First-principles data

formula; space group; system; functional; remark; result
β-gallium oxide; -; Al-S pair (Al_{Ga}–S_{O}); HSE06; -; "metastable (3+/2+) defect level above the top of the valence band 0.59 eV; metastable (3+/2+) defect level below the bottom of the conduction band 3.60 eV; metastable (2+/+) defect level above the top of the valence band 2.04 eV; metastable (2+/+) defect level below the bottom of the conduction band 2.15 eV; metastable (+/0) defect level above the top of the valence band 1.14 eV; metastable (+/0) defect level below the bottom of the conduction band 3.05 eV"
P3121 GeO2(10-11) on P3121 Te(10-10); -; -; r²SCAN+rVV10; -; shortest nearest-neighbour distance across the interface 2.07 angstrom
Zr₂Tl; I4/mmm; -; HSE06; without LO-TO splitting; highest-frequency Γ mode without LO–TO splitting 208 cm^-1
Y4Mg5Ni2; P2/m; -; r2SCAN; -; "Y-4d N(E_F) per eV per Y atom 1.08; Ni-3d N(E_F) per eV per Ni atom 0.26"